Computed values

AgBi2TeO8 [C2/m]
functional: r²SCAN
net moment per formula unit: 0.00 μB

bismuth sulfobromide (BiSBr) [Pnma]
functional: GGA-PBE
net moment per formula unit: 0.00 μB

Gd2LuNi9 [R-3m]
functional: r²SCAN
net magnetic moment: 12.35 μB per formula unit

LiCoGaH5 [P21/m]
functional: r²SCAN
magnetic moment: 0.00 μB per formula unit